crystal & functional & remark & result \\
\hline
trigonal Mg4Ta2O9 (0001)/rhombohedral Sb2Te3 (0001) & r2SCAN+rVV10 & - & work of separation 0.397 J/m²; shortest distance across 3.05 Å; interface dipole -0.0585 eV \\
orthorhombic CsS (011)/tetragonal Zr3GeO8 (101) & r2SCAN+rVV10 & - & work of separation 1.11 J/m²; shortest distance across 2.71 Å; interface dipole -1.92 eV \\
TaN (10-11) [P-62m]/hexagonal Ti2AlC (0001) & r2SCAN+rVV10 & - & work of separation 4.18 J/m²; shortest distance across 1.91 Å; contact potential -0.83 eV \\
CsCl-type PrHg (100)/cubic CsPbBr3 (100), fit 2 & r2SCAN+rVV10 & this method failed a lab check: work of separation & work of separation 1.78 J/m² \\
rhombohedral Bi (0001)/tetragonal AgGaS2 (110) & r2SCAN+rVV10 & this method failed a lab check: work of separation & work of separation 0.39 J/m² \\
Pm-3m Sc3InN(100) on Fm-3m TaC(100) & r2SCAN+rVV10 & - & work of separation 3.93 J/m²; shortest distance across 2.23 Å; contact potential -0.20 eV \\
monoclinic Sr2B2O5 (101)/tetragonal HfO2 (100) & r2SCAN+rVV10 & - & work of separation 1.68 J/m²; shortest distance across 2.17 Å; interface dipole -4.11 eV \\
bcc Na (100)/rock-salt MgO (100) & r2SCAN+rVV10 & this method failed a lab check: work of separation & work of separation 0.342 J/m² \\
cubic CoSi2 (111)/fluorite-type NiSi2 (111) & r2SCAN+rVV10 & - & work of separation 3.47 J/m²; shortest distance across 2.23 Å; contact potential 0.54 eV \\
monoclinic MoO2 (010)/PbFCl-type LaSF (001), fit 2 & r2SCAN+rVV10 & this method failed a lab check: work of separation & work of separation 0.835 J/m² \\
cubic RuAl (110)/TiO2 (101) [I41/amd] & r2SCAN+rVV10 & this method failed a lab check: work of separation & work of separation 1.39 J/m² \\
rhombohedral NiTiO3 (0001)/trigonal SrMg2As2 (0001) & r2SCAN+rVV10 & - & work of separation 1.60 J/m²; shortest distance across 1.99 Å; interface dipole -0.31 eV \\